{"formula": "BaAgZn₂", "sg": "Cmcm", "xc": "DFT (r2SCAN)", "energy of formation [eV per atom]": -0.20}
{"formula": "Co2O(CO3)2", "sg": "C2", "xc": "r2SCAN+U", "energy of formation [eV per atom]": -1.23}
{"formula": "MgCrSnCl₆", "sg": "Cc", "xc": "r2SCAN+U+rVV10", "energy of formation [eV per atom]": -1.51}
{"formula": "Tl₃TeF", "sg": "Pm3̄m", "xc": "r2SCAN+rVV10", "energy of formation [eV per atom]": -0.91}
{"formula": "Sm₂SbO₂", "sg": "I4/mmm", "xc": "MACE-MPA-0 (machine-learned potential)", "energy of formation [eV per atom]": -2.76}
{"formula": "NbPdTe5", "sg": "Pnma", "xc": "r2SCAN+rVV10", "energy of formation [eV per atom]": -0.41}
{"formula": "LiCeMg₂Ge₂", "sg": "P3̄m1", "xc": "DFT (r2SCAN)", "energy of formation [eV per atom]": -0.61}
{"formula": "Y₂MgPdO₆", "sg": "P2₁/c", "xc": "DFT (r2SCAN)", "energy of formation [eV per atom]": -2.73}
{"formula": "Na₂TlNbO₄", "sg": "I4̄2m", "xc": "DFT (PBEsol)", "energy of formation [eV per atom]": -2.00}
{"formula": "Ce₆B₂C₃Br₃", "sg": "P2/m", "xc": "DFT (r2SCAN)", "energy of formation [eV per atom]": -1.04}
{"formula": "InMo₄O₆", "sg": "P4/mbm", "xc": "r2SCAN+U", "energy of formation [eV per atom]": -1.47}
{"formula": "Sn₃Te₄", "sg": "P2₁/c", "xc": "DFT-LDA", "remark": "doubtful: it includes the strain energy of another functional's geometry", "energy of formation [eV per atom]": -0.14}
{"formula": "Sc₃Sn₄B", "sg": "P3̄1m", "xc": "DFT (r2SCAN)", "energy of formation [eV per atom]": -0.33}
{"formula": "BaCaIrAgN", "sg": "Imma", "xc": "r2SCAN-L", "energy of formation [eV per atom]": -0.54}
{"formula": "Pb₃Zn₃SeTe₅", "sg": "P3m1", "xc": "PET-MAD-S 1.6 (machine-learned potential)", "energy of formation [eV per atom]": -0.45}
{"formula": "cubic Laves phase SrRh₂", "xc": "DFT (r2SCAN)", "energy of formation [eV per atom]": -0.28}
{"formula": "Pt4Pd3Au5", "sg": "Cm", "xc": "PET-OMAD-S (machine-learned potential)", "energy of formation [eV per atom]": -0.03}
{"formula": "KSr2NpO5", "sg": "Immm", "xc": "r2SCAN+U", "energy of formation [eV per atom]": -2.98}
{"formula": "chalcopyrite AgAlSe₂", "sg": "I4̄2d", "xc": "hybrid DFT (HSE06)", "energy of formation [eV per atom]": -0.77}
{"formula": "Sc₂Pd₂Ge₃", "sg": "Cmcm", "xc": "DFT (PBEsol)", "energy of formation [eV per atom]": -0.80}
{"formula": "LaY₀.₃₇₅Ti₀.₆₂₅O₃", "sg": "Pnma", "case": "random mixed crystal", "xc": "r2SCAN+U", "energy of formation [eV per atom]": -3.65}
{"formula": "CsRhNp₂S₄", "sg": "Cmcm", "xc": "DFT (r2SCAN)", "energy of formation [eV per atom]": -1.66}
{"formula": "NdTbBr₅", "sg": "P2₁/m", "xc": "r2SCAN+rVV10", "energy of formation [eV per atom]": -2.09}
{"formula": "GaSb₃S₃Te₃", "sg": "Pm", "xc": "r2SCAN+D3(BJ)", "energy of formation [eV per atom]": -0.23}